Calculated properties

Formula & Symmetry & System & Theory & Remark & Result \\
\hline
C$_{3}$H$_{12}$B$_{5}$NO$_{10}$ & P$\bar{1}$, no. 2 & - & r²SCAN+rVV10 & - & ΔE$_{hull}$ 64 meV atom⁻¹; cohesive energy of the solid 5.10 eV/atom; ρ 1.73 g cm⁻³ \\
Rb$_{2}$BiF$_{6}$ & P2$_{1}$/c, no. 14 & - & r2SCAN & - & Bader volume averaged over Rb sites 26.4 Å³; Bader volume averaged over Bi sites 14.6 Å³; Bader volume averaged over F sites 18.1 Å³ \\
GaLiNa₂P₂ & Cmce, orthorhombic & - & HSE06 & - & calculated band-gap energy 2.22 eV \\
YPd$_{3}$Ga$_{4}$ & P4/mmm, no. 123 & - & PET-MAD-S 1.6 (machine-learned potential) & - & bulk modulus 105 GPa \\
Zn$_{3}$MnFe$_{8}$O$_{16}$ & P$\bar{4}$m2, no. 115 & - & r²SCAN+U & - & elastic shear modulus 72.4 GPa; modulus of elasticity in tension 192 GPa; Poisson ratio (ν) 0.32; ρ 5.21 g cm⁻³; modulus of hydrostatic compression 181 GPa; universal elastic anisotropy index 0.43 \\
Cs$_{2}$CuF$_{4}$ & Cmce, no. 64 & for T = 300 K & r2SCAN & - & median mean free path (MFP) of heat-conducting phonons 16 nm; v$_{median}$ of heat-carrying phonons 1.5 km s⁻¹; median heat-carrier lifetime 10 ps \\
Ir$_{2}$Zn$_{2}$B & Cmcm, no. 63 & - & r2SCAN & - & ε$_{2}$ at 3 eV excluding the intraband (Drude) term 13; ε$_{2}$ at 5 eV excluding the intraband (Drude) term 11 \\
Ba$_{4}$Cu$_{3}$Zn & Pmm2, no. 25 & - & r2SCAN & - & average partial charge on barium by Bader partitioning 0.97 e; average partial charge on copper by Bader partitioning -1.00 e; average partial charge on zinc by Bader partitioning -0.89 e \\
La$_{2}$AlN$_{3}$ & C2/c, no. 15 & mobile holes (h⁺) & r²SCAN+SOC & - & S at carrier concentration 1e+18 cm⁻³ and T = 600 K 732 uV/K; S at carrier concentration 1e+19 cm⁻³ and T = 600 K 534 uV/K; S at carrier concentration 1e+20 cm⁻³ and T = 600 K 338 uV/K; S at carrier concentration 1e+21 cm⁻³ and T = 600 K 158 uV/K \\
Tl2HgGeTe4 & I-42m & (100) surface, 12.5 Å film & r2SCAN & - & calculated band-gap energy 0.78 eV \\
Ba$_{2}$RuAlO$_{6}$ & Fm$\bar{3}$m, no. 225 & - & HSE06 & not the ground state & largest atomic spin magnetic moment 1.768 μ_B \\
WIr$_{3}$ deposited on 6H-SiC(000$\bar{1}$) & - & - & r²SCAN with HSE06 band edges & this method failed its lab check & Φ$_{Bn}$ 1.68 eV; Φ$_{Bp}$ 1.23 eV \\
La3AuGa2 & P4/mmm & -0.75% biaxial strain in the (001) plane & HSE06 & - & calculated band-gap energy 0.00 eV \\
Mg$_{4}$Cd$_{4}$S$_{7}$Se & P3m1, no. 156 & - & r2SCAN & - & harmonic mean of the directional hole effective masses 0.649 m0 \\
SbPS4 & C2221 & - & TASK & - & harmonic mean of the directional hole effective masses 0.953 m0 \\
SrCaLaBiO$_{6}$ & Pc, no. 7 & - & HSE06 & - & V/N 15.2 Å^3/atom \\
Ag$_{2}$PbIrCl$_{8}$ & P2/m, no. 10 & - & r²SCAN+rVV10 & - & first-neighbor distance r(Ir–Cl) 2.32 Å; first-neighbor distance r(Ag–Cl) 2.62 Å; first-neighbor distance r(Pb–Cl) 2.87 Å \\
RbNaZn2P2 & P-3m1 & Pm on Na's site & r²SCAN with HSE06 band edges & further charges may be stable & unpaired electron count excluding 4f shells at charge +2 0.00; unpaired electron count excluding 4f shells at charge +1 1 \\
Hf2MnIr & P4/mmm & - & r2SCAN & - & bare intraband plasma frequency ħω_p 4.46 eV; minimum Drude plasma frequency over polarization directions 3.72 eV; first (lowest) plasmon energy 16.20 eV; opaque-surface solar absorptance α$_{sol}$ 47 %; visible light transmission (VLT) through a 10 nm film 17 %; spectral width of the indefinite-permittivity range 0.00 eV \\
La$_{5}$FePb$_{3}$ & P6$_{3}$/mcm, no. 193 & - & r2SCAN & - & Bader volume averaged over La sites 26.7 Å³; Bader volume averaged over Fe sites 25.9 Å³; Bader volume averaged over Pb sites 44.3 Å³ \\
V12Co3Ni & Pmmm & - & r2SCAN & - & electronic density of states at the Fermi level N(E$_{F}$) 0.72 per eV per atom \\
Y$_{3}$AgZn$_{2}$ & P$\bar{3}$m1, no. 164 & - & r²SCAN+SOC & - & mean density of states in a window of roughly ±0.2 eV centred on E$_{F}$ 0.762 states/eV per atom \\
CoP$_{2}$O$_{6}$ & C2/c, no. 15 & for T = 300 K & r²SCAN+U & - & wavenumber below which vibrational modes carry 50% of the heat current 57 1/cm \\
MnSc$_{2}$Se$_{4}$ & C2/m, no. 12 & - & r2SCAN & - & bandgap pressure coefficient α$_{P}$ -64.5 meV/GPa; calculated derivative of the band gap with respect to ln V 3.59 eV; calculated volume deformation potential of the minimum direct band gap 3.59 eV; d ln μ/d ln V of the magnetic moment μ 0.12; modulus of hydrostatic compression 55.6 GPa \\
Ti$_{4}$RhPd & P4/mmm, no. 123 & (101) facet, 11.6 Å slab & HSE12s & - & workfunction 3.23 eV \\
YMgAlS4 & Imma & at 600 K & r2SCAN & - & lattice thermal conductivity along the a axis within a single 100 nm grain 2.1 W/mK; grain-interior phonon thermal conductivity parallel to b at 100 nm grain size 2.5 W/mK; c-axis κ$_{ph}$ within one 100 nm crystallite 2.0 W/mK \\
NaSn(AsO$_{4}$)(CO$_{3}$) & P2$_{1}$, no. 4 & - & r2SCAN & - & calculated spin-orbit-corrected direct band-gap energy 3.13 eV \\
SnHPO$_{4}$ & P2$_{1}$/c, no. 14 & H vacancy, in equilibrium with the host's decomposition products & r²SCAN+rVV10 with HSE06 band edges & further charges may be stable & charge-state 0 formation energy (E$_{F}$ at the VB maximum) 1.38 eV; charge-state -1 formation energy (E$_{F}$ at the VB maximum) 2.54 eV \\
HfZrO$_{4}$ & P$\bar{4}$m2, no. 115 & F at the O position, 2g (0, 0.5, 0.2), in the defect's most favourable growth limit & r²SCAN with HSE06 band edges & further charges may be stable & formation energy with the Fermi level at midgap -1.61 eV \\
CaBi$_{2}$SnO$_{8}$ & Cmmm, no. 65 & - & r2SCAN & - & Ca-site V$_{zz}$ 2.93 ×10²¹ V/m²; EFG asymmetry parameter η at the Ca site 0.72; absolute value of the nuclear quadrupole coupling constant of calcium 2.89 MHz; highest nuclear quadrupole resonance frequency of calcium 0.584 MHz; Bi-site V$_{zz}$ 28.3 ×10²¹ V/m²; EFG asymmetry parameter η at the Bi site 0.64 \\
BaCuP & P$\bar{6}$m2, no. 187 & - & r2SCAN & - & Ba 5p orbital occupancy per atom 6.0; VBM-referenced center of mass of the occupied Ba 5p partial DOS -14.00 eV; Cu 3d orbital occupancy per atom 9.8; VBM-referenced center of mass of the occupied Cu 3d partial DOS -3.32 eV; P 3p orbital occupancy per atom 4.7; VBM-referenced center of mass of the occupied P 3p partial DOS -3.00 eV \\
AgBi$_{2}$O$_{3}$F & P2$_{1}$/m, no. 11 & - & r²SCAN+rVV10 & - & Pugh's ratio B/G 2.54; longitudinal sound velocity 3.28 km s⁻¹; shear sound velocity 1.67 km s⁻¹; Debye sound velocity v$_{D}$ 1.87 km s⁻¹; θ$_{Debye}$ 221 K; minimum lattice thermal conductivity 0.58 W/mK \\